* triclinic Rb2PaNp3O12 [P-1]: r2SCAN+U dNN(Np–O) 1.95 Å, dNN(Pa–O) 2.11 Å, dNN(Rb–O) 3.05 Å